Calculated properties

1. tetragonal perovskite barium titanium oxide, Fe_{Ti} defect: r2SCAN with HSE06 band edges (remark: further charges may be stable; By its imaginary polar vibration the perfect crystal would distort at 0 K, and these numbers are for the undistorted form) FWHM at 300 K of the luminescence from electron capture by a centre of charge +1 0.67 eV
2. O8Sn3Ti [Immm], N_{O} defect, site 4h at 0 0.2 0.5: r2SCAN with HSE06 band edges full width at half maximum of the emission band at 300 K for hole capture at charge -1 0.60 eV
3. GeO16Sn7 [Immm], N_{O} defect, site 8l at 0 0.19 0.38: r2SCAN with HSE06 band edges (remark: further charges may be stable) full width at half maximum of the emission band at 300 K for hole capture at charge -1 0.63 eV
4. pyrochlore lutetium stannate, Sn_{i} defect: r2SCAN with HSE06 band edges (remark: further charges may be stable) FWHM at 300 K of the luminescence from electron capture by a centre of charge +3 0.70 eV
5. zinc telluride [P6_3mc], Co_{Zn} defect, site 2b at 1/3 2/3 0.12: r2SCAN+rVV10 with HSE06 band edges (remark: further charges may be stable) full width at half maximum of the emission band at 300 K for hole capture at charge -1 0.22 eV